DFT results

Cd2Hg2ZnTe5 (I-4m2) was studied in GGA-PBEsol, where its unit cell volume equals 659.6 Å³ and its number of atoms in the cell equals 20.
Within MACE-MPA-0 (machine-learned potential), full-Heusler CrMn2Al is found to have a unit cell volume of 192.5 Å³, a number of formula units Z of 4 and a volume per atom of 12.03 Å³.
Within PET-OMat-S+D3(BJ) (machine-learned potential), monoclinic CaSi2O5 is found to have a unit cell volume (Z = 4) of 324.2 Å³.
C2 N1 O1 Zr4 (Imma) was studied in GGA-PBEsol, where its unit cell volume (Z = 4) equals 393.2 Å³.
δ-CsPbI3 (Pnma) was studied in GGA-PBEsol, where its unit cell volume equals 868.8 Å³ and its number of formula units Z equals 4.
Within HSE03, C1 O1 Ta2 (P3m1) is found to have a unit cell volume of 54.12 Å³ and a number of formula units Z of 1.
InAl3O6 (P42/mcm) was studied in r²SCAN, where its unit cell volume equals 203.0 Å³ and its number of formula units Z equals 2.
Within r²SCAN, Al1 Nb1 Ti1 (P6_3/mmc) is found to have a unit cell volume (6 atoms) of 100.2 Å³ and a volume per atom of 16.70 Å³.
Within HSE, In6S2OSe6 (Imm2) is found to have a unit cell volume (Z = 2) of 868.6 Å³.
Within PET-OMAD-S (machine-learned potential), Ba2LaNbO6 (C2/m) is found to have a unit cell volume of 321.6 Å³, a number of atoms in the cell of 20 and a volume per atom of 16.08 Å³.
CaMn2NP (Cmcm) was studied in GGA-PBEsol, where its unit cell volume equals 247.6 Å³ and its number of formula units Z equals 4.
Within r²SCAN, In1 Zr1 (P4/mmm) is found to have a unit cell volume of 43.88 Å³ and a number of atoms in the cell of 2.